Calculated properties

Recoil-free γ-ray resonance absorption by iron-57 in Ca2Fe2C3 in No. 12 was studied in DFT (r2SCAN), where its Fe IS vs. α-Fe equals -0.34 mm/s, its quadrupole splitting ΔEQ of Fe equals -0.59 mm/s, its zz component of the Fe electric-field-gradient tensor in its principal axis system equals -3.36 ×10²¹ V/m² and its asymmetry parameter of the electric field gradient at Fe equals 0.55.